r²SCAN+U gives Ce5Zr2O12 (C2/m) a mean Bader charge (Ce) of 2.22 e, a mean Bader charge (Zr) of 2.60 e and a mean Bader charge (O) of -1.36 e.

r²SCAN+U predicts that CuMnO8Pu2 (Cmmm, orthorhombic) has a mean Bader charge (Cu) of 1.31 e, a mean Bader charge (Mn) of 2.00 e, a mean Bader charge (Pu) of 2.64 e and a mean Bader charge (O) of -1.07 e.

DFT (r2SCAN) predicts that C54 Si2Ti has a mean Bader charge (Ti) of 1.25 e and a mean Bader charge (Si) of -0.63 e.

DFT (r2SCAN) predicts that Hf9SeW4 (P63/mmc, hexagonal) has a mean Bader charge (Hf) of 0.87 e, a mean Bader charge (W) of -1.54 e and a mean Bader charge (Se) of -1.68 e.

DFT (r2SCAN) predicts that Ti8CO3 (C2/m) has a mean Bader charge (Ti) of 0.81 e, a mean Bader charge (C) of -2.06 e and a mean Bader charge (O) of -1.46 e.

DFT (r2SCAN) predicts that NdNi2Sn2 (P4/nmm, tetragonal) has a mean Bader charge (Nd) of 1.56 e, a mean Bader charge (Ni) of -0.62 e and a mean Bader charge (Sn) of -0.16 e.

DFT (r2SCAN) predicts that Hf2Mo3Al4 (Fmmm) has a mean Bader charge (Hf) of 1.27 e, a mean Bader charge (Mo) of -0.94 e and a mean Bader charge (Al) of 0.07 e.

DFT (r2SCAN) gives CaYAl3O7 (Cmm2) a mean Bader charge (Ca) of 1.65 e, a mean Bader charge (Y) of 2.30 e, a mean Bader charge (Al) of 2.55 e and a mean Bader charge (O) of -1.66 e.

DFT (r2SCAN) gives HSiSr (R-3m, rhombohedral) a mean Bader charge (Sr) of 1.42 e, a mean Bader charge (Si) of -0.65 e and a mean Bader charge (H) of -0.76 e.

r²SCAN+rVV10 gives C9H15BN8 (P-1, triclinic) a mean Bader charge (C) of 0.73 e, a mean Bader charge (H) of 0.02 e, a mean Bader charge (B) of 2.07 e and a mean Bader charge (N) of -1.11 e.

r²SCAN+rVV10 predicts that Cs2Gd2S3Se (P3m1, trigonal) has a mean Bader charge (Cs) of 0.78 e, a mean Bader charge (Gd) of 1.93 e, a mean Bader charge (Se) of -1.31 e and a mean Bader charge (S) of -1.37 e.

r²SCAN+rVV10 gives K6P4W (P63mc, hexagonal) a mean Bader charge (K) of 0.76 e, a mean Bader charge (W) of 1.11 e and a mean Bader charge (P) of -1.42 e.